DFT results

Within r2SCAN+rVV10, a-Ag22In12S38Se28 (remark: a learned potential made the glass) is found to have a density of 5.113 g/cm³, a Young's modulus of 32.781 GPa, a mean coordination of 3.787, a mean bond length of 2.572 Å and a formation energy of -0.138 eV/atom.
FeMoSbO6 [P42nm] was studied in r2SCAN+U, where its bulk over shear modulus equals 2.14, its longitudinal sound speed equals 7.39 km/s, its transverse sound speed equals 3.96 km/s, its mean sound speed equals 4.43 km/s, its Debye temperature equals 587 K and its minimum lattice thermal conductivity equals 1.7 W/(m K).
CrRh5 [Cmmm] was studied in PET-OMat-S (machine-learned potential), where its lowest optical phonon at the zone centre (negative if imaginary) equals 126.2 cm⁻¹.
Within r²SCAN, LaAgAs [P63/mmc] is found to have a lowest optical phonon at the zone centre (negative if imaginary) of 43.95 cm⁻¹.
Within r2SCAN+rVV10 with HSE06 band edges, a Li interstitial defect in 2H-tungsten diselenide is found to have a transition level above valence band (+1/0) of 1.45 eV and a transition level below conduction band (+1/0) of 0.06 eV.
Within r²SCAN, Mn2Pt4Cu3 [C2/m] is found to have a resistivity times mean free path along worst axis of 26.5 ×10⁻¹⁶ Ω m².
the LiSr3SbO6(11-20) surface [R-3c] (2 Sr termination above 2 O) was studied in r²SCAN, where its outer atoms move out from slab middle (Sr) equals -0.19 Å.
Within PET-OMat-S (machine-learned potential), MnAuGa [P63/mmc] is found to have an energy of formation of -0.13 eV per atom.
Within r2SCAN+U, CuCo3(PO4)4 [Pm] is found to have a log moment slope with log volume of -0.06 and a hydrostatic bulk modulus of 57.4 GPa.
The (11-20) surface of Fe5Co2 [R-3m] was studied in the study of adsorption in BEEF-vdW (on RPBE's structures), where its spread of the adsorption energy of O over BEEF-vdW's ensemble equals 0.20 eV.
Within LDA, Cd2SnSe3S [P1] (remark: doubtful: it includes the strain energy of another functional's geometry) is found to have an energy of mixing from Cd2SnSe4 and Cd2SnS4 in the I-4 structure of 1.629 meV/atom.
Within r²SCAN, Ca2MgAsP [Cmc21] is found to have a rms displacement along one axis at 0 K (Ca) of 0.054 Å, a rms displacement along one axis at 0 K (Mg) of 0.057 Å, a rms displacement along one axis at 0 K (As) of 0.043 Å and a rms displacement along one axis at 0 K (P) of 0.053 Å.